Simulation summary

formula; space group; method; mean atomic volume [Å3/atom]
orthorhombic KBa2O; Cmme; r2SCAN+rVV10; 55
Y2O2(CN2); P63/mmc; r2SCAN; 14
monoclinic SrPd3Bi2; C2/m; r2SCAN+rVV10; 22
orthorhombic Sc5HfPt6; Immm; r2SCAN; 18